{"formula": "VTaO5", "sg": "Cmcm, no. 63", "xc": "DFT-r2SCAN", "unit cell volume [Å³]": 444.1, "number of formula units Z": 4, "volume per atom [Å³]": 15.86}
{"formula": "Ca2SiAl", "sg": "Cmcm, no. 63", "xc": "HSE12s", "unit cell volume [Å³]": 376.7, "number of formula units Z": 4}
{"formula": "CoNa6S4", "sg": "P63mc, no. 186", "xc": "DFT-r2SCAN", "unit-cell volume [Å³]": 465.5, "number of formula units Z": 2, "volume per atom [Å³]": 21.16}
{"formula": "CmBO3", "sg": "Pnma, no. 62", "xc": "r2SCAN+rVV10", "conventional cell volume [Å³]": 229.2, "number of atoms in the cell": 20, "volume per atom [Å³]": 11.46}
{"formula": "Pt2IrTi", "sg": "P4/mmm, no. 123", "xc": "DFT-PBEsol", "cell volume V (4 atoms) [Å³]": 58.02}
{"formula": "AlB3N3Sb", "sg": "P3m1, no. 156", "xc": "DFT (LDA)", "unit cell volume (Z = 1) [Å³]": 76.21}
{"formula": "AuCu3-type Ga3Lu", "xc": "DFT-PBE", "unit cell volume (Z = 1) [Å³]": 74.88}
{"formula": "ordered CdS0.6Se0.4", "sg": "R-3m, no. 166", "xc": "WC", "cell volume (hexagonal axes, 30 atoms) [Å³]": 629.9}
{"formula": "GaAl4As5", "sg": "I-4, no. 82", "xc": "PET-OMat-S (machine-learned potential)", "cell volume [Å³]": 472.0, "number of formula units Z": 2}
{"formula": "Ni3Pd2PtFe4", "sg": "P4mm, no. 99", "xc": "MACE-MPA-0 (machine-learned potential)", "cell volume V (Z = 1) [Å³]": 129.6}
{"formula": "CaIn", "sg": "Pm-3m", "xc": "PW91", "unit cell volume [Å³]": 58.43, "number of formula units Z": 1, "volume per atom [Å³]": 29.21}
{"formula": "HgCd3S2Se2", "sg": "R3m, no. 160", "xc": "DFT-r2SCAN", "unit cell volume (hexagonal axes) [Å³]": 653.8, "number of formula units Z": 3, "volume per atom [Å³]": 27.24}
{"formula": "HfTi4S3Se7", "sg": "P3m1", "xc": "r2SCAN+D3(BJ)", "cell volume [Å³]": 324.7, "number of atoms in the cell": 15}
{"formula": "C10H16Br3HgN", "sg": "P-1", "xc": "r2SCAN+rVV10", "cell volume [Å³]": 708.0, "number of atoms in the cell": 62}
{"formula": "CsCl-type cobalt aluminide", "xc": "vdW-DF-cx", "unit-cell volume [Å³]": 22.64, "number of formula units Z": 1}
{"formula": "Zr2PbBaO6", "sg": "Imm2, no. 44", "xc": "DFT (LDA)", "volume of the conventional unit cell (20 atoms) [Å³]": 280.9}
{"formula": "AlN", "sg": "Pm-3n", "xc": "DFT-r2SCAN", "volume of the conventional unit cell (12 atoms) [Å³]": 151.3, "volume per atom [Å³]": 12.61}
{"formula": "CoLa2SiGe", "sg": "Cm, no. 8", "xc": "PET-OMat-S (machine-learned potential)", "volume of the conventional unit cell [Å³]": 455.7, "number of atoms in the cell": 20}
{"formula": "ordered Ba0.5Sr0.5TiO3", "sg": "R3m, no. 160", "xc": "RPBE", "unit cell volume (hexagonal axes) [Å³]": 402.7, "number of atoms in the cell": 30}
{"formula": "Pd8Ga", "sg": "I4/mmm", "xc": "r2SCAN+rVV10", "unit cell volume [Å³]": 262.1, "number of formula units Z": 2}
{"formula": "La3NdSi4O5N6", "sg": "P213", "xc": "DFT-r2SCAN", "volume of the unit cell (Z = 4) [Å³]": 1082}
{"formula": "zirconium tetrachloride", "sg": "P2/c, no. 13", "xc": "PBE+D3(BJ)", "remark": "doubtful", "cell volume [Å³]": 275.5, "number of atoms in the cell": 10, "volume per atom [Å³]": 27.55}
{"formula": "trigonal Te", "sg": "P3121", "xc": "MACE-MPA-0 (machine-learned potential)", "remark": "doubtful: it relaxed to a cell whose proportions differ from the given one's by over 8%", "cell volume [Å³]": 97.88, "number of atoms in the cell": 3}
{"formula": "HgTi", "sg": "P4/nmm, no. 129", "xc": "DFT-r2SCAN", "unit cell volume (8 atoms) [Å³]": 150.7}
{"formula": "Pb2Zn2SeTe3", "sg": "P-4m2", "xc": "DFT-HSE06", "volume of the conventional unit cell (8 atoms) [Å³]": 280.0}
{"formula": "Ba4Se3S5", "sg": "P1, no. 1", "xc": "WC", "volume of the unit cell [Å³]": 359.8, "number of formula units Z": 1}
{"formula": "NiVSc2O6", "sg": "P21/c, no. 14", "xc": "DFT-PBEsol", "remark": "doubtful", "unit cell volume [Å³]": 196.0, "number of formula units Z": 2, "volume per atom [Å³]": 9.800}
{"formula": "IrCd16Hg15O16Se16", "sg": "P1, no. 1", "xc": "DFT-r2SCAN", "unit cell volume [Å³]": 1370, "number of atoms in the cell": 64}
{"formula": "Co2SrAs2", "sg": "I4/mmm, no. 139", "xc": "PET-OMat-S (machine-learned potential)", "cell volume [Å³]": 183.4, "number of atoms in the cell": 10, "volume per atom [Å³]": 18.34}
{"formula": "Ga2ZnLi6", "sg": "Cmcm, no. 63", "xc": "DFT-r2SCAN", "unit-cell volume [Å³]": 552.2, "number of formula units Z": 4}
{"formula": "GaAlHf6P", "sg": "P-6, no. 174", "xc": "HSEsol", "unit cell volume [Å³]": 170.8, "number of atoms in the cell": 9}
{"formula": "M'-dysprosium tantalate", "xc": "MACE-MPA-0+D3(BJ) (machine-learned potential)", "remark": "not the ground state", "conventional cell volume (Z = 2) [Å³]": 147.9, "volume per atom [Å³]": 12.32}